compound	symmetry	theory	shear modulus G [GPa]	E-modulus [GPa]
LiBa₂GaP₂S	I4̄m2, tetragonal	r2SCAN	23	60